First-principles data

r²SCAN run on orthorhombic AlCu4Ca in Cmmm finished: resistivity–mean free path product along the worst axis = 13.6 ×10⁻¹⁶ Ω m²
r²SCAN run on tetragonal Sn3Pt4ScBa2 in P-4m2 finished: resistivity–mean free path product along the worst axis = 49.9 ×10⁻¹⁶ Ω m²
r²SCAN run on orthorhombic OsErB2 in Pnma finished: resistivity–mean free path product along the worst axis = 36.5 ×10⁻¹⁶ Ω m²
r2SCAN+rVV10 run on tetragonal SnSr2BaN in P4/mmm finished: resistivity–mean free path product along the worst axis = 25.3 ×10⁻¹⁶ Ω m², spin polarization of the current = -35 %
r²SCAN run on tetragonal AlTiSc2 in P4/mmm finished: resistivity–mean free path product along the worst axis = 22.6 ×10⁻¹⁶ Ω m², spin polarization of the current = -1 %
r²SCAN run on rhombohedral AgPd3Sr2 in R-3m finished: resistivity–mean free path product along the worst axis = 20.9 ×10⁻¹⁶ Ω m²
r²SCAN run on triclinic InZr3N in P-1 finished: resistivity–mean free path product along the worst axis = 38.2 ×10⁻¹⁶ Ω m², spin polarization of the current = 0.0 %
r²SCAN run on Zr6FePd2 in P-62m finished: resistivity–mean free path product along the worst axis = 30.7 ×10⁻¹⁶ Ω m²
r²SCAN run on orthorhombic Sn5Ir3La2 in Cmc21 finished: resistivity–mean free path product along the worst axis = 58.0 ×10⁻¹⁶ Ω m²
r²SCAN run on WPt2Ag in P4/mmm finished: resistivity–mean free path product along the worst axis = 11.4 ×10⁻¹⁶ Ω m²
r²SCAN run on monoclinic AgCu7 in C2/m finished: resistivity–mean free path product along the worst axis = 7.76 ×10⁻¹⁶ Ω m²
r²SCAN run on orthorhombic niobium monoboride (NbB) in Pnma finished: resistivity–mean free path product along the worst axis = 22.7 ×10⁻¹⁶ Ω m²
r²SCAN run on Ni2RhPtGe2 in P4mm finished: resistivity–mean free path product along the worst axis = 16.1 ×10⁻¹⁶ Ω m²
r²SCAN run on orthorhombic GaZn2SrSi in Imm2 finished: resistivity–mean free path product along the worst axis = 50.3 ×10⁻¹⁶ Ω m²
r²SCAN run on Mg15In4Sn in P4/mmm finished: resistivity–mean free path product along the worst axis = 13.2 ×10⁻¹⁶ Ω m²
r²SCAN run on tetragonal Ir4La2GeSb3 in P-4m2 finished: resistivity–mean free path product along the worst axis = 39.8 ×10⁻¹⁶ Ω m²
r²SCAN run on monoclinic Au5Ag6Pd in C2/m finished: resistivity–mean free path product along the worst axis = 11.8 ×10⁻¹⁶ Ω m²
r²SCAN run on monoclinic Zn2AgMg2 in C2/c finished: resistivity–mean free path product along the worst axis = 13.8 ×10⁻¹⁶ Ω m²
r²SCAN run on LaMg2 in P63/mmc finished: resistivity–mean free path product along the worst axis = 27.4 ×10⁻¹⁶ Ω m²
r²SCAN run on orthorhombic Ga4Ni2Zr in Pnma finished: resistivity–mean free path product along the worst axis = 90.0 ×10⁻¹⁶ Ω m²
r²SCAN run on monoclinic Sn3Zn2Au4 in C2/m finished: resistivity–mean free path product along the worst axis = 18.9 ×10⁻¹⁶ Ω m²
r²SCAN run on rhombohedral SnIn5 in R32 finished: resistivity–mean free path product along the worst axis = 9.34 ×10⁻¹⁶ Ω m²
r²SCAN run on triclinic Al3W2V4 in P-1 finished: resistivity–mean free path product along the worst axis = 22.1 ×10⁻¹⁶ Ω m²
r²SCAN run on Zn6Ga2Al in C2/m finished: resistivity–mean free path product along the worst axis = 12.7 ×10⁻¹⁶ Ω m²